Compound & Space group & System & Functional & Remark & Result \\
\hline
Cs4Y3NpS8 & R-3m & - & r²SCAN+rVV10 & - & n-type DOS effective mass 0.86 mₑ; electron effective density of states (Nc) at 300 K 2e+19 per cm³; energy of the next same-spin conduction band above the lowest conduction band 0.02 eV; mh 2.2 mₑ; density of states effective mass of holes 3.8 mₑ; valence-band effective DOS at 300 K 1.8e+20 per cm³ \\
Ir₄Ti₄Zr₅ & #87 & - & DFT-r2SCAN & - & plasma frequency 2.29 eV; RMS Fermi velocity 2.35 ×10⁵ m/s; product of electrical resistivity ρ and carrier mean free path λ 24.7 ×10⁻¹⁶ Ω m²; ħω_p,min 2.17 eV; largest principal plasma frequency 2.50 eV; resistivity scaling figure of merit ρλ for the best axis 21.0 ×10⁻¹⁶ Ω m² \\
beta-As2Te3 & R-3m & interstitial Fe & the study of a defect (r²SCAN+rVV10, against HSE06's band edges) & - & mid-gap defect formation energy in the most favourable chemical-potential limit 1.39 eV; interstitial formation energy at mid-gap (elemental reference) 0.88 eV \\
I-4 ZnGa2Se4(001) on P42/nmc ZrO2(001) & - & - & r²SCAN+rVV10 & - & work of separation W_sep 0.73 J/m²; minimum distance across the interface d_min 1.90 angstrom; interfacial dipole 1.18 eV \\
LuFe4Al8 & I4/mmm & - & DFT-r2SCAN & - & modulus of elasticity in shear 90.8 GPa; Young's modulus E 218 GPa; ν 0.20; density 5.46 g/cm³; bulk modulus under hydrostatic loading 122 GPa; elastic anisotropy index Aᵁ 0.28 \\
Cs2BeCrSe4 & Fddd & - & r²SCAN+rVV10 & - & atomic volume 31.3 Å^3/atom \\
HfZnN₂ & #122 & conduction-band electrons & HSE06 with spin–orbit coupling & - & maximum S²σ/τ at 600 K for abs(S) ≥ 100 μV/K 9.3 ×10¹⁰ W/(m K² s); maximum S²σ/τ at 900 K for abs(S) ≥ 100 μV/K 21 ×10¹⁰ W/(m K² s) \\
Fe₄MnB₂P & #140 & - & DFT-r2SCAN & - & dielectric loss factor ε″ at 633 nm wavelength 20 \\
ferroelectric LiNbO3 & R3c & Sn on Nb's site & r²SCAN with HSE06 band edges & further charges may be stable & no-phonon line energy for electron trapping by the defect in charge state 0 3.81 eV; lattice reorganization energy λ (e⁻ capture, initial q = 0) 1.29 eV; average phonon energy for electron capture in charge state 0 55 meV; lower limit on the Huang–Rhys factor for electron capture by a center of charge 0 23.6; classical barrier for electron capture by multiphonon emission at a center of charge 0 1.23 eV; PL band maximum ħω_max for radiative capture of a CBM electron in charge state 0 2.52 eV \\
AlCr2Se4 & Fd-3m & - & DFT-r2SCAN & - & magnetic moment at the Al site 0.06 μ_B; magnetic moment at the Cr site 3.28 μ_B; magnetic moment at the Se site -0.08 μ_B \\
AuPt₃Sc₂Si₄ & #115 & - & DFT-r2SCAN & - & unscreened Drude plasma energy 5.03 eV; lowest unscreened intraband plasma energy over electric-field directions 4.14 eV; energy of the lowest plasmon mode 18.75 eV; solar absorptance of an opaque sample 45 %; VLT (10 nm film) 30 %; spectral width of the indefinite-permittivity range 0.00 eV \\
PaFrTe₃ & #221 & - & r²SCAN shifted to the HSE06 gap with spin–orbit coupling & - & 589 nm absorption coefficient due to k-conserving transitions 22 per μm; ideal solar cell efficiency η (thickness L = 0.5 μm, direct absorption) 13.8 % \\